Computed values

We ran r2SCAN+rVV10 shifted to the HSE06 gap on tetragonal LaAsOSe2 [P4/nmm] and found that its efficiency of an ideal solar cell 0.5 μm thick by direct absorption is 15.2 %.